formula & space group & case & functional & static dielectric constant ε$_0$ \\
\hline
NaLiCuPS4 & I-4 & +0.8% biaxial strain in the (001) plane & PBEsol & 9 \\